DFT results

| Formula | Symmetry | Theory | Remark | Result |
|---|---|---|---|---|
| LaAg | R-3m | r2SCAN | - | unit cell volume (hexagonal axes, Z = 3) 166.5 Å³ |
| hexagonal ZrCuSi | P-6m2, No. 187 | SevenNet-0 (machine-learned potential) | - | unit cell volume (3 atoms) 47.96 Å³ |
| tetragonal Mn3FeAg2Al6 | I4mm, No. 107 | r2SCAN | doubtful: the cell isn't fully relaxed | unit cell volume (24 atoms) 338.7 Å³; volume per atom 14.11 Å³ |
| hexagonal LiMg7 | P-6m2, No. 187 | MEAM (force field) | - | unit cell volume (Z = 1) 181.0 Å³ |